| Formula | Space group | Method | Remark | Result |
|---|---|---|---|---|
| Y3Pd2Mg | P4/mmm | SG4 | - | unit cell volume 136.0 Å³; number of atoms in the cell 6; volume per atom 22.67 Å³ |
| orthorhombic RbLaSiO₄ | Pnma | r²SCAN | - | unit cell volume (Z = 4) 403.2 Å³; volume per atom 14.40 Å³ |
| orthorhombic iron diantimonide (FeSb₂) | Pnnm | PET-OMat-S (machine-learned potential) | - | unit cell volume (6 atoms) 122.6 Å³ |
| orthorhombic C₂N₂O | Cmce | r2SCAN+D3(BJ) | doubtful: two programs disagree under rVV10 | unit cell volume 660.9 Å³; number of atoms in the cell 40; volume per atom 16.52 Å³ |
| orthorhombic CaCuOSe | Pmmm | MACE-MPA-0 (machine-learned potential) | - | unit cell volume (4 atoms) 74.81 Å³ |
| monoclinic KB₂PO₆ | Cc | r²SCAN | - | unit cell volume (Z = 4) 450.0 Å³ |
| hexagonal NiWN₂ | P6₃/mmc | r²SCAN | - | unit cell volume 76.08 Å³; number of atoms in the cell 8 |
| trigonal TaSiC₂ | P3m1 | PET-MAD-S 1.6 (machine-learned potential) | - | unit cell volume (Z = 2) 97.64 Å³ |
| alpha-chromia | - | r2SCAN+U+rVV10 | - | unit cell volume (hexagonal axes, Z = 6) 289.2 Å³ |
| monoclinic Ga₂Si₂O₇ | C2/m | r²SCAN | - | unit cell volume 228.5 Å³; number of atoms in the cell 22 |
| NbRu3 | I4/mmm | LDA | - | unit cell volume 113.2 Å³; number of formula units Z 2; volume per atom 14.14 Å³ |
| trigonal PbVNSb | P3m1 | PBE | - | unit cell volume (Z = 1) 82.99 Å³; volume per atom 20.75 Å³ |
| orthorhombic BeZn₃Se₂Te₂ | Pmm2 | PET-OMat-S+D3(BJ) (machine-learned potential) | - | unit cell volume 189.9 Å³; number of atoms in the cell 8 |
| YbZnS2 | R-3m | MACE-MPA-0 (machine-learned potential) | - | unit cell volume (hexagonal axes) 232.8 Å³; number of formula units Z 3 |
| Y2Rh6BC | Fm-3m | PBEsol | - | unit cell volume 566.1 Å³; number of atoms in the cell 40 |
| CaC2-type barium peroxide | - | revPBE | - | unit cell volume 105.7 Å³; number of atoms in the cell 6; volume per atom 17.61 Å³ |
| tetragonal LaFeSi | P4/nmm | r²SCAN | - | unit cell volume (Z = 2) 123.8 Å³ |
| orthorhombic bismuth oxysulfide (Bi₂O₂S) | Pnnm | MACE-MPA-0 (machine-learned potential) | - | unit cell volume (10 atoms) 184.1 Å³; volume per atom 18.41 Å³ |
| monoclinic Na₂SeS₃ | P2₁/c | r²SCAN | - | unit cell volume 578.6 Å³; number of formula units Z 4 |
| monoclinic NpTaO₄ | C2/c | r²SCAN | - | unit cell volume 319.7 Å³; number of atoms in the cell 24 |
| tetragonal Cu₂ZnTiS₄ | P4̄2m | HSE06 | - | unit cell volume 173.3 Å³; number of formula units Z 1 |
| tetragonal BeZnSnPbSb₄ | I4̄ | HISS | - | unit cell volume (Z = 2) 477.7 Å³ |
| hexagonal potassium nonahydridorhenate (K₂ReH₉) | P6̄2m | B3LYP | - | unit cell volume 457.9 Å³; number of formula units Z 3 |
| Ca5MgTi6O18 | P3 | r²SCAN | - | unit cell volume 353.1 Å³; number of atoms in the cell 30; volume per atom 11.77 Å³ |